Simulation summary

According to DFT (PBEsol), ZrPdSi2 [R-3m] has a cell volume per atom of 15.9 Å³ per atom.